| Crystal | Space group | Functional | Calculated band gap by HISS [eV] | Calculated excess of the least direct gap over the band gap by HISS [eV] |
|---|---|---|---|---|
| MgS | F-43m | HISS | 5.14 | 0.00 |